Simulation summary

rSCAN run on ScInSi2O7 in Imma, #74 finished: volume per atom = 9.3 A^3/atom